InGa7Sn2 (space group Cmmm)
functional: DFT-r2SCAN
E above hull: 162 meV/atom
energy of cohesion: 2.72 eV/atom
density of states at the Fermi level: 0.35 per eV per atom
bare Sommerfeld coefficient: 8.3 mJ/(mol K²)
ρ: 6.21 g/cm3
DFT+SOC formation energy: 0.164 eV/atom

Ta2Ir2In (space group P4/mbm)
functional: DFT-r2SCAN
E above hull: 46 meV/atom
energy of cohesion: 7.00 eV/atom
density of states at the Fermi level: 0.49 per eV per atom
bare Sommerfeld coefficient: 5.75 mJ/(mol K²)
ρ: 16.38 g/cm3
DFT+SOC formation energy: -0.493 eV/atom

Pd7CuAu4 (space group P-1)
functional: DFT-r2SCAN
E above hull: 18 meV/atom
energy of cohesion: 3.93 eV/atom
density of states at the Fermi level: 0.84 per eV per atom
bare Sommerfeld coefficient: 23.8 mJ/(mol K²)
ρ: 14.21 g/cm3
DFT+SOC formation energy: -0.086 eV/atom

ScTiC2 (space group P63/mmc)
functional: DFT-r2SCAN
E above hull: 55 meV/atom
energy of cohesion: 6.72 eV/atom
density of states at the Fermi level: 0.32 per eV per atom
bare Sommerfeld coefficient: 3.04 mJ/(mol K²)
ρ: 4.27 g/cm3